wurtzite BN, Cu in an interstitial position (Cu_i), in the growth limit that most favours this defect / r²SCAN with HSE06 band edges / charge-state +2 formation energy (E_F at the VB maximum) 10.66 eV / charge-state +1 formation energy (E_F at the VB maximum) 10.47 eV / charge-state 0 formation energy (E_F at the VB maximum) 15.29 eV / charge-state -2 formation energy (E_F at the VB maximum) 26.58 eV / charge-state -3 formation energy (E_F at the VB maximum) 32.56 eV
ordered Sc0.25Ga0.75N [Cm, monoclinic], N-on-Ga antisite (N_Ga), 2a site (0.5, 0, 0.49), most favorable growth conditions for the defect / r²SCAN with HSE06 band edges (remark: further charges may be stable) / charge-state +2 formation energy (E_F at the VB maximum) 4.26 eV / charge-state +1 formation energy (E_F at the VB maximum) 5.59 eV / charge-state 0 formation energy (E_F at the VB maximum) 7.07 eV / charge-state -1 formation energy (E_F at the VB maximum) 9.47 eV / charge-state -2 formation energy (E_F at the VB maximum) 12.95 eV
Sb2Se3 [C2/m, monoclinic], F-on-Se substitution (F_Se), 4i site at (0.12, 0, 0.96), under the growth conditions most favorable for the defect / r²SCAN+rVV10 with HSE06 band edges / charge-state +1 formation energy (E_F at the VB maximum) 0.33 eV / charge-state -1 formation energy (E_F at the VB maximum) 1.60 eV
Bi2Mo3O12 [P21/c], Cl on O's site, site 4e at 0.38 0.21 0.43, in the growth that favours it most / r²SCAN with HSE06 band edges (remark: further charges may be stable) / charge-state +1 formation energy (E_F at the VB maximum) -1.43 eV / charge-state 0 formation energy (E_F at the VB maximum) 1.43 eV
bixbyite In2O3, Fe-on-In substitution (Fe_In), 8a site (0, 0, 0), most favorable growth conditions for the defect / r²SCAN with HSE06 band edges / charge-state +2 formation energy (E_F at the VB maximum) -1.73 eV / charge-state +1 formation energy (E_F at the VB maximum) -0.69 eV / charge-state 0 formation energy (E_F at the VB maximum) 0.61 eV / charge-state -1 formation energy (E_F at the VB maximum) 4.13 eV
Ba2MgC6O6N6 [R-3, rhombohedral], La-on-Ba substitution (La_Ba), μ_i fixed by the host's decomposition phases / r²SCAN with HSE06 band edges (remark: further charges may be stable) / charge-state +1 formation energy (E_F at the VB maximum) -2.37 eV / charge-state -1 formation energy (E_F at the VB maximum) 7.46 eV
Sr7Zr(BO3)6 [R-3, rhombohedral], Al-on-Zr substitution (Al_Zr), in the growth limit that most favours this defect / r²SCAN with HSE06 band edges (remark: further charges may be stable) / charge-state 0 formation energy (E_F at the VB maximum) 0.77 eV / charge-state -1 formation energy (E_F at the VB maximum) 2.47 eV
Cu2ZnSnS4 [I-4], interstitial H, in the growth that favours it most / r²SCAN with HSE06 band edges (remark: further charges may be stable) / charge-state +1 formation energy (E_F at the VB maximum) 0.90 eV / charge-state -1 formation energy (E_F at the VB maximum) 3.09 eV
CdZn4Te4S [Imm2], In on Cd's site, in the growth that favours it most / r²SCAN+rVV10 with HSE06 band edges / charge-state +1 formation energy (E_F at the VB maximum) -0.58 eV / charge-state -1 formation energy (E_F at the VB maximum) 2.59 eV
Te2SeO7 [Pmn21], interstitial Te, in equilibrium with the phases into which the crystal would decompose / r²SCAN+rVV10 with HSE06 band edges (remark: further charges may be stable) / charge-state +2 formation energy (E_F at the VB maximum) -1.24 eV / charge-state 0 formation energy (E_F at the VB maximum) 3.39 eV
ordered Mg0.5Hg0.5Se [P-4m2, tetragonal], Hg vacancy defect (v_Hg), in the growth limit that most favours this defect / r²SCAN+rVV10 with HSE06 band edges (remark: further charges may be stable) / charge-state +2 formation energy (E_F at the VB maximum) 1.28 eV / charge-state 0 formation energy (E_F at the VB maximum) 2.05 eV / charge-state -1 formation energy (E_F at the VB maximum) 2.58 eV / charge-state -2 formation energy (E_F at the VB maximum) 3.47 eV
Na5Nd4Si4O16F [I-4, tetragonal], Mg-on-Nd substitution (Mg_Nd), in the growth limit that most favours this defect / r²SCAN with HSE06 band edges (remark: further charges may be stable) / charge-state 0 formation energy (E_F at the VB maximum) 1.83 eV / charge-state -1 formation energy (E_F at the VB maximum) 3.74 eV
CdS [P63mc], N on S's site, site 2b at 1/3 2/3 0.44, in the growth that favours it most / r²SCAN+rVV10 with HSE06 band edges / charge-state +3 formation energy (E_F at the VB maximum) 2.71 eV / charge-state +2 formation energy (E_F at the VB maximum) 2.83 eV / charge-state 0 formation energy (E_F at the VB maximum) 3.40 eV / charge-state -1 formation energy (E_F at the VB maximum) 4.10 eV
Y3Cu3Sb4 [I-43d, cubic], Y vacancy defect (v_Y), in the growth limit that most favours this defect / r²SCAN with HSE06 band edges / charge-state 0 formation energy (E_F at the VB maximum) 1.91 eV / charge-state -1 formation energy (E_F at the VB maximum) 1.92 eV / charge-state -3 formation energy (E_F at the VB maximum) 2.40 eV
Tl4SiS4 [Cc, monoclinic], O-on-S substitution (O_S), 4a site (0.47, 0.06, 0.62), most favorable growth conditions for the defect / r²SCAN+rVV10 with HSE06 band edges (remark: further charges may be stable) / charge-state 0 formation energy (E_F at the VB maximum) 1.05 eV / charge-state -2 formation energy (E_F at the VB maximum) 5.77 eV
Nb2PS10 [P2_12_12, orthorhombic], Se-on-S substitution (Se_S), Wyckoff 4c, x = 0.17, y = 0.11, z = 0.6, in the chemical potential limit that most favors the defect / r²SCAN+rVV10 with HSE06 band edges / charge-state 0 formation energy (E_F at the VB maximum) 0.17 eV / charge-state -1 formation energy (E_F at the VB maximum) 2.40 eV / charge-state -2 formation energy (E_F at the VB maximum) 4.73 eV